Calculated properties

At the PET-OMat-S (machine-learned potential) level, CoCuTe4 [P21/c] shows a volume of the conventional unit cell of 272.3 Å³ and a number of atoms in the cell of 12.